Computed values

formula	space group	functional	result
VTl2BrCl5	No. 44	r2SCAN+U+rVV10 shifted to the HSE06 gap	long-wavelength refractive index 2.22; ε_∞ 4.92; 589 nm refractive index 2.47; long-wavelength birefringence 0.066; birefringence at a wavelength of 589 nm 0.106; E_onset (direct absorption, α = 1/μm) 2.32 eV
WLiSbO6	No. 60	r2SCAN shifted to the HSE06 gap	long-wavelength refractive index 2.02; ε_∞ 4.09; 589 nm refractive index 2.07; long-wavelength birefringence 0.064; birefringence at a wavelength of 589 nm 0.072; Abbe number (ν_d) 33
PmNaBr4	No. 10	r2SCAN+rVV10 shifted to the HSE06 gap	long-wavelength refractive index 1.83; ε_∞ 3.34; 589 nm refractive index 1.87; long-wavelength birefringence 0.070; birefringence at a wavelength of 589 nm 0.080; Abbe number (ν_d) 27
Mo3WTe4Se4	No. 156	r2SCAN+rVV10 shifted to the HSE06 gap	long-wavelength refractive index 3.83; ε_∞ 14.7; 589 nm refractive index 4.64; long-wavelength birefringence 0.804; birefringence at a wavelength of 589 nm 1.057; E_onset (direct absorption, α = 1/μm) 1.44 eV
V3NiZn2O8	No. 5	r2SCAN+U shifted to the HSE06 gap	long-wavelength refractive index 2.31; ε_∞ 5.34; 589 nm refractive index 3.76; long-wavelength birefringence 0.366; birefringence at a wavelength of 589 nm 2.901; E_onset (direct absorption, α = 1/μm) 1.99 eV
UK3Si2O8	No. 164	r2SCAN+U shifted to the HSE06 gap	long-wavelength refractive index 1.72; ε_∞ 2.95; 589 nm refractive index 1.75; long-wavelength birefringence 0.012; birefringence at a wavelength of 589 nm 0.014; Abbe number (ν_d) 28
BiB4O9H3	No. 2	r2SCAN shifted to the HSE06 gap + SOC	long-wavelength refractive index 1.73; ε_∞ 2.99; 589 nm refractive index 1.75; long-wavelength birefringence 0.105; birefringence at a wavelength of 589 nm 0.110; Abbe number (ν_d) 39
Nb2Ga2Cu3CaO12	No. 201	r2SCAN shifted to the HSE06 gap	long-wavelength refractive index 2.17; ε_∞ 4.72; 589 nm refractive index 2.24; Abbe number (ν_d) 24; E_onset (direct absorption, α = 1/μm) 3.63 eV; calculated E_onset − E_g 0.01 eV
Cd4RbAsP2	No. 166	r2SCAN+rVV10 shifted to the HSE06 gap	long-wavelength refractive index 3.39; ε_∞ 11.5; 589 nm refractive index 4.48; long-wavelength birefringence 0.432; birefringence at a wavelength of 589 nm 0.459; E_onset (direct absorption, α = 1/μm) 0.57 eV
PaHgPbBr6	No. 163	r2SCAN+rVV10 shifted to the HSE06 gap	long-wavelength refractive index 1.91; ε_∞ 3.65; 589 nm refractive index 1.97; long-wavelength birefringence 0.036; birefringence at a wavelength of 589 nm 0.041; Abbe number (ν_d) 20
V2DyK3O8	No. 164	r2SCAN shifted to the HSE06 gap	long-wavelength refractive index 1.82; ε_∞ 3.32; 589 nm refractive index 1.86; long-wavelength birefringence 0.072; birefringence at a wavelength of 589 nm 0.076; Abbe number (ν_d) 29
FeCs2O4	No. 62	r2SCAN+U shifted to the HSE06 gap	long-wavelength refractive index 1.88; ε_∞ 3.52; 589 nm refractive index 1.95; long-wavelength birefringence 0.016; birefringence at a wavelength of 589 nm 0.018; Abbe number (ν_d) 15
MoO3Cl	No. 1	r2SCAN+rVV10 shifted to the HSE06 gap	long-wavelength refractive index 2.10; ε_∞ 4.40; 589 nm refractive index 2.21; long-wavelength birefringence 0.279; birefringence at a wavelength of 589 nm 0.377; E_onset (direct absorption, α = 1/μm) 2.87 eV
C16H20NiO10	No. 2	r2SCAN+rVV10 shifted to the HSE06 gap	long-wavelength refractive index 1.79; ε_∞ 3.19; 589 nm refractive index 1.84; long-wavelength birefringence 0.450; birefringence at a wavelength of 589 nm 0.540; Abbe number (ν_d) 17
FeON	No. 139	r2SCAN shifted to the HSE06 gap	long-wavelength refractive index 3.35; ε_∞ 11.2; long-wavelength birefringence 2.329; birefringence at a wavelength of 589 nm 7.095; E_onset (direct absorption, α = 1/μm) 1.74 eV
C9H9Cl2N3O3S	No. 2	r2SCAN+rVV10 shifted to the HSE06 gap	long-wavelength refractive index 1.74; ε_∞ 3.03; 589 nm refractive index 1.78; long-wavelength birefringence 0.331; birefringence at a wavelength of 589 nm 0.366; Abbe number (ν_d) 29
RbGaPo2	I4/mcm	r2SCAN+rVV10 shifted to the HSE06 gap	long-wavelength refractive index 2.86; ε_∞ 8.21; 589 nm refractive index 3.70; long-wavelength birefringence 0.349; birefringence at a wavelength of 589 nm 0.369; E_onset (direct absorption, α = 1/μm) 1.98 eV
C18H24N2O10S2	P-1	r2SCAN+rVV10 shifted to the HSE06 gap	long-wavelength refractive index 1.75; ε_∞ 3.05; 589 nm refractive index 1.80; long-wavelength birefringence 0.321; birefringence at a wavelength of 589 nm 0.397; Abbe number (ν_d) 19
GaUF6	Fm-3m	r2SCAN+U shifted to the HSE06 gap	long-wavelength refractive index 1.55; ε_∞ 2.41; 589 nm refractive index 1.61; Abbe number (ν_d) 12; E_onset (direct absorption, α = 1/μm) 3.61 eV; calculated E_onset − E_g 0.09 eV
Li2AgUCl8	P-1	r2SCAN+U shifted to the HSE06 gap	long-wavelength refractive index 1.79; ε_∞ 3.22; 589 nm refractive index 1.95; long-wavelength birefringence 0.113; birefringence at a wavelength of 589 nm 0.363; E_onset (direct absorption, α = 1/μm) 2.20 eV
RbTlGeSe2S	C2/m	r2SCAN+rVV10 shifted to the HSE06 gap	long-wavelength refractive index 2.42; ε_∞ 5.86; 589 nm refractive index 2.66; long-wavelength birefringence 0.206; birefringence at a wavelength of 589 nm 0.258; E_onset (direct absorption, α = 1/μm) 2.62 eV
CuAg2BrCl2	No. 36	r2SCAN+rVV10 shifted to the HSE06 gap	long-wavelength refractive index 2.11; ε_∞ 4.47; 589 nm refractive index 2.24; long-wavelength birefringence 0.164; birefringence at a wavelength of 589 nm 0.208; E_onset (direct absorption, α = 1/μm) 2.45 eV
MnCu2GeTe2S2	No. 5	r2SCAN shifted to the HSE06 gap	long-wavelength refractive index 3.09; ε_∞ 9.55; 589 nm refractive index 3.46; long-wavelength birefringence 0.189; birefringence at a wavelength of 589 nm 0.411; E_onset (direct absorption, α = 1/μm) 1.32 eV
CeRuH6	R-3m	r2SCAN shifted to the HSE06 gap	long-wavelength refractive index 3.50; ε_∞ 12.3; 589 nm refractive index 3.69; long-wavelength birefringence 0.074; birefringence at a wavelength of 589 nm 0.343; E_onset (direct absorption, α = 1/μm) 1.62 eV
NpNaH2Cl8	No. 2	r2SCAN+rVV10 shifted to the HSE06 gap	long-wavelength refractive index 1.77; ε_∞ 3.15; 589 nm refractive index 1.83; long-wavelength birefringence 0.064; birefringence at a wavelength of 589 nm 0.080; E_onset (direct absorption, α = 1/μm) 3.50 eV
MnLi2GeO4	No. 31	r2SCAN+U shifted to the HSE06 gap	long-wavelength refractive index 1.74; ε_∞ 3.03; 589 nm refractive index 1.77; long-wavelength birefringence 0.015; birefringence at a wavelength of 589 nm 0.017; Abbe number (ν_d) 40
MgZnTe2O6	No. 15	r2SCAN shifted to the HSE06 gap	long-wavelength refractive index 1.98; ε_∞ 3.92; 589 nm refractive index 2.04; long-wavelength birefringence 0.125; birefringence at a wavelength of 589 nm 0.147; Abbe number (ν_d) 23
Li2Na2B2O5	No. 63	r2SCAN shifted to the HSE06 gap	long-wavelength refractive index 1.55; ε_∞ 2.40; 589 nm refractive index 1.56; long-wavelength birefringence 0.088; birefringence at a wavelength of 589 nm 0.092; Abbe number (ν_d) 68
CuLiF5	No. 15	r2SCAN shifted to the HSE06 gap	long-wavelength refractive index 2.25; ε_∞ 5.08; 589 nm refractive index 3.24; long-wavelength birefringence 0.996; birefringence at a wavelength of 589 nm 2.804; E_onset (direct absorption, α = 1/μm) 2.32 eV
C13H12ClN3O3	No. 9	r2SCAN+rVV10 shifted to the HSE06 gap	long-wavelength refractive index 1.88; ε_∞ 3.53; 589 nm refractive index 1.97; long-wavelength birefringence 0.500; birefringence at a wavelength of 589 nm 0.625; Abbe number (ν_d) 11
CsAgB2Cl8	P-3	r2SCAN+rVV10 shifted to the HSE06 gap	long-wavelength refractive index 1.75; ε_∞ 3.08; 589 nm refractive index 1.78; long-wavelength birefringence 0.007; birefringence at a wavelength of 589 nm 0.007; Abbe number (ν_d) 50
BaSeO4	No. 62	r2SCAN shifted to the HSE06 gap	long-wavelength refractive index 1.73; ε_∞ 3.01; 589 nm refractive index 1.75; long-wavelength birefringence 0.034; birefringence at a wavelength of 589 nm 0.035; Abbe number (ν_d) 58